* MgGaAlSe4 (I-4): r2SCAN+rVV10 volume per atom 25.2 Å³/atom
* Ni5GeAs2 (Immm, No. 71): r2SCAN volume per atom 12.6 Å³/atom
* MnFe2B2 (P4/mbm, No. 127): PBEsol volume per atom 8.4 Å³/atom
* SrLi2SiSe4 (I-42m, No. 121): r2SCAN volume per atom 23.7 Å³/atom